Calculated properties

According to PBEsol, Y₂ScRh₃ (space group Cmmm) has a unit-cell volume (12 atoms) of 219.7 Å³ and a volume per atom of 18.31 Å³.
At the HSE06 level, ordered Mg₀.₂₅Cd₀.₅Zn₀.₂₅S (space group R3m) shows a unit cell volume (hexagonal axes) of 561.1 Å³ and a number of atoms in the cell of 24.